Computed values

| crystal | space group | system | method | remark | result |
|---|---|---|---|---|---|
| Fe2 O7 Tl2 | R-3m | - | r2SCAN+U | - | electrons per atom (filled shells, Tl 6s) 0.8; band centre from the Fermi level (filled shells, Tl 6s) -6.28 eV; electrons per atom (filled shells, Tl 6p) 0.7; band centre from the Fermi level (filled shells, Tl 6p) -4.03 eV; electrons per atom (filled shells, Fe 3d) 5.6; band centre from the Fermi level (filled shells, Fe 3d) -6.20 eV |
| Mg7Sn | I4/mmm | - | r2SCAN meta-GGA | - | reflectance (450 nm) 82 %; reflectance (550 nm) 82 %; reflectance (633 nm) 83 %; reflectance (650 nm) 83 % |
| Ti2CSe | P63/mmc | - | r2SCAN meta-GGA | - | volume 13.4 Å³/atom |
| CoxZn1−xPtF6 (x = 0.25) | R-3 | random substitutional alloy | r2SCAN+U | - | mixing energy 0.1 meV/atom; interaction parameter 0.003 eV per shared site; net spin moment 0.09 μB/atom; density 6.29 g/cm³; volume above Vegard's law 0.1 % |
| HfV2In4 | I4/mmm | - | PET-OMAD-S (machine-learned potential) | - | volume 18.9 Å³/atom |
| romarchite (SnO) | - | H(i)–H(i) | r2SCAN meta-GGA | - | transition level above valence band (+2/0) -0.27 eV |
| Ba1 Cu1 Ge1 Si2 Sr1 | Fmmm | - | r2SCAN meta-GGA | - | electron phonon coupling lambda 0.15; three lowest branches share of lambda 8 %; superconducting temperature 0.00 K; superconducting temperature anisotropic 0.00 K; Sommerfeld coefficient with phonon enhancement 2.3 mJ/(K² mol of formula units); states of both spins at Fermi level 0.14 per eV per atom |
| Al3 Co2 Pt1 Zr3(10-10) surface | P-62m | 12.0 Å thick film | DFT (PBEsol) | - | density of states within about 0.2 eV of the Fermi level 0.763 states/eV per atom |
| CaPdIn2 | Cmcm | - | r2SCAN meta-GGA | - | absorption of a small sphere in water (400 to 700 nm) 18 μm²/μm³; absorption of a small sphere in water (700 to 1350 nm) 6.0 μm²/μm³ |
| Ac1 Bi1 O6 Th1(101) surface | Imm2 | - | r2SCAN meta-GGA | perhaps lowered by a distortion | surface energy 0.73 J/m2 |
| Ba3(BO3)As | P63/mmc | Ba vacancy, site 4f at 1/3 2/3 0.6 | DD-RSH-CAM | further charges may be stable | transition level above valence band (-1/-2) 0.66 eV; transition level below conduction band (-1/-2) 2.21 eV |
| N1 Si1 Ti2 | P63/mmc | - | r2SCAN with the coupling to phonons | - | Sommerfeld coefficient γ in r2SCAN 3.71 mJ/(mol K²) |
| C10H18Cl4N4O2W | C2/c | - | r2SCAN+rVV10 | - | energy above hull 307 meV/atom; cohesive energy 4.35 eV/atom; density 2.12 g/cm³; formation energy with spin-orbit coupling -0.308 eV/atom |
| N1 Zn1 Zr2 | Cmcm | - | r2SCAN meta-GGA | - | volume 15.6 Å³/atom |
| La1 O6 Sb1 Sr2 | R-3 | - | r2SCAN shifted to the HSE06 gap | - | refractive index at 589 nm (across c) 1.93; refractive index at 589 nm (along c) 1.89 |
| Rb2SeCl6 | Fm-3m | - | HSE06 hybrid DFT | - | calculated band gap 3.12 eV |